| Compound | Symmetry | Method | Remark | Formation energy from the elements [eV atom⁻¹] |
|---|---|---|---|---|
| tetragonal ordered Mg0.5Cd0.5S | I4_1/amd | r2SCAN meta-GGA | - | -1.18 |
| tetragonal DyPt2Ge2 | I4/mmm | r2SCAN meta-GGA | - | -0.86 |
| orthorhombic IrSbSe | Pmn2_1 | r2SCAN meta-GGA | - | -0.53 |
| tetragonal La2Cr4SiGe3C2 | I4mm | r2SCAN meta-GGA | doubtful: it includes the strain energy of another functional's geometry | -0.38 |
| Sr3BiBr3 | Pm-3m | WC | - | -1.80 |
| monoclinic Sc4Ga3Si5 | Cm | r2SCAN meta-GGA | - | -0.46 |
| orthorhombic ordered SrGe0.75Si0.25 | Pmm2 | r2SCAN meta-GGA | - | -0.67 |
| Na4SiS4 | P-421c | r2SCAN meta-GGA | - | -1.26 |
| tetragonal PtCu2Al | P4/mmm | SCAN+rVV10 | - | -0.61 |
| rhombohedral Cs3Ac3PuO8 | R-3m | r2SCAN+U | - | -2.94 |
| MnIr2 | C2/m | r2SCAN meta-GGA | - | -0.28 |
| rhombohedral Bi3Zn2Ta3O14 | R-3m | r2SCAN meta-GGA | - | -2.22 |
| triclinic Mg2Ga2(CN2)5 | P-1 | r2SCANh | - | -0.29 |
| Ca3YSc3Te8 | R-3m | r2SCAN+rVV10 | - | -1.63 |
| CsTlMgBr4 | P21/m | r2SCAN+rVV10 | - | -1.59 |
| BaAuGe3 | I4mm | rev-vdW-DF2 | - | -0.48 |
| triclinic SrGaS3 | P-1 | r2SCAN meta-GGA | - | -1.38 |
| tetragonal Fe5As4 | I4/m | r2SCAN meta-GGA | - | -0.09 |
| orthorhombic HfGeSi2O8 | Cmm2 | HSE06 hybrid DFT | - | -2.56 |
| monoclinic RbY2BiAl2Ti2O12 | Cm | r2SCAN meta-GGA | - | -3.07 |
| cubic CuTcO4 | Fd-3m | r2SCAN+U | - | -1.33 |
| orthorhombic Ta3W2Co | Cmmm | BEEF-vdW | doubtful: it includes the strain energy of another functional's geometry | -0.06 |
| orthorhombic V3Cr2Ga3 | Imm2 | r2SCAN meta-GGA | - | -0.14 |
| MoTeSe | P-3m1 | r2SCAN+rVV10 | - | -0.50 |
| LiCuInAlTe3S | P1 | r2SCAN meta-GGA | - | -0.69 |
| CaO3 | Aea2 | GGA-PBEsol | - | -1.54 |
| rhombohedral Be4AlAsSe4 | R3m | r2SCAN meta-GGA | - | -0.82 |
| orthorhombic Fe6AlSi5 | Immm | GGA-PBEsol | - | -0.61 |
| tetragonal Fe4CoAl5 | P4/mmm | N12 | - | -0.54 |
| monoclinic Ta4VFe | C2/m | SevenNet-0 (machine-learned potential) | - | -0.08 |
| rhombohedral KTc(SO4)2 | R-3 | r2SCAN meta-GGA | - | -1.58 |
| tetragonal YCuZnGe2 | I4mm | DFT-LDA | doubtful: it includes the strain energy of another functional's geometry | -0.41 |